Computed values

We ran PET-MAD-S 1.6 (machine-learned potential) on YNbSe₄ (C2/c) (-2% (010) biaxial strain) (remark: without LO-TO splitting) and found that its highest-frequency Γ mode without LO–TO splitting is 300 1/cm. When the (10-11) surface of BaNi9P5 (P63/mmc) (ending in Ni over P) is calculated with r²SCAN, the work function Φ is 4.20 eV. When YAuAl₃ (Pnma) is calculated with r²SCAN, the per-atom electron population of the occupied Y(4d) states is 2.3, the band center ε_4d − E_F of occupied Y states is -2.18 eV, the per-atom electron population of the occupied Au(5d) states is 9.5, the band center ε_5d − E_F of occupied Au states is -6.53 eV, the per-atom electron population of the occupied Al(3p) states is 2.3 and the band center ε_3p − E_F of occupied Al states is -3.66 eV. When La₂PtAl₃ (R-3m) is calculated with PBEsol, the wavenumber of the lowest-lying optical phonon at the Brillouin zone centre (negative if imaginary) is 82.13 1/cm, the basal-plane ρ_e-ph at room temperature is 34.28 μΩ cm, the phonon contribution to the c-axis resistivity at room temperature is 28.51 μΩ cm, the electron-phonon coupling parameter is 0.492 and the electronic mean free path ℓ at room temperature is 5.383 nm. We ran r²SCANh on L12 LiAl₃ and found that its E_f is -0.09 eV per atom. When VSI (P21/m) is calculated with r²SCAN+rVV10, the calculated fundamental gap including spin–orbit effects is 0.00 eV. When Nb₂Ru₃Cd (P4/mmm) is calculated with r²SCAN with the coupling to phonons, the r2SCAN electronic specific heat coefficient γ, including any spin-orbit correction is 3.27 mJ/(mol K²). When the point defect Rbᵢ⁰ in RbFeGaF₆ (P312) (relative to the pure elements, supercell of 27 atoms) is calculated with BLYP (remark: doubtful: it includes the strain energy of another functional's geometry), the E_f is -0.25 eV. We ran r²SCAN on Al2WO6 (P-31m) and found that its lattice thermal conductivity along the a axis at room temperature from the Boltzmann transport equation with r2SCAN is 21.38 W/(m·K), its lattice thermal cond. κ_latt ∥ b (T = 300 K, r2SCAN, Boltzmann eq.) is 21.38 W/(m·K), its lattice contribution to the c-axis thermal conductivity at room temperature from Boltzmann transport theory at the r2SCAN level is 25.78 W/(m·K), its Λ at κ_cum/κ_L = 0.5 (r2SCAN phonon BTE, 300 K) is 66.5 nm, its Tr(κ_L)/3 of the isotopically pure material at room temperature (BTE, r2SCAN functional) is 23.09 W/(m·K) and its 4ph scattering rate Γ_4ph normalised by the total rate for heat-carrying modes at room temperature (BTE with r2SCAN force constants) is 2.3 %. When Ca4SeS5 (Cm) is calculated with OFR2, the directionally averaged hole effective mass (harmonic mean) is 0.391 m_e. We ran r²SCAN on Ti₄GaC₂Sb (P-6m2) and found that its E_f is -0.79 eV per atom. When CrI2·2H2O (C2/m) is calculated with r²SCAN+U+rVV10, the average QTAIM atomic volume of Cr is 12.4 Å3, the average QTAIM atomic volume of O is 18.2 Å3, the average QTAIM atomic volume of H is 2.4 Å3 and the average QTAIM atomic volume of I is 47.0 Å3. We ran r²SCAN on AuGeNbO5 (P3) and found that its volumetric mass density is 7.68 g/cm³, its energy relative to the most stable decomposition products is 88 meV atom⁻¹ and its E_coh per atom is 5.36 eV per atom. We ran r²SCAN+rVV10 on Sr₃TeSe₂ (P-3m1) (600 K) and found that its κ_lat (a axis) is 3.6 W/(m·K), its phonon thermal conductivity along b is 3.6 W/(m·K) and its κ_ph ∥ c is 3.7 W/(m·K). When Al₃Te₅ (P2₁) (gap: own, wavelength: 248, period: 100, width: 30, height: 150) is calculated with Meep, on r²SCAN, the wire-grid polarisation extinction ratio for 248 nm light is 35.9 dB and the wire grid polarizer transmission (248 nm) is 44 %. When NbCoNi₄ (F-43m) is calculated with r²SCAN, the niobium 4d density of states at the Fermi energy per eV per niobium atom is 0.48, the cobalt 3d density of states at the Fermi energy per eV per cobalt atom is 0.28 and the nickel 3d density of states at the Fermi energy per eV per nickel atom is 0.35.